compound	symmetry	functional	result
cubic LiBa4B3N6	#229	r²SCAN	cell volume 485.0 Å³; number of formula units Z 2
tetragonal Ti4LiAg	#123	MACE-MPA-0 (machine-learned potential)	volume of the conventional unit cell 106.5 Å³; number of formula units Z 1
tetragonal MgLi2SiS4	#121	optB88-vdW	volume of the unit cell 325.9 Å³; number of atoms in the cell 16
SrPdF6	R-3m	PET-MAD-S 1.6 (machine-learned potential)	cell volume (hexagonal axes) 314.0 Å³; number of atoms in the cell 24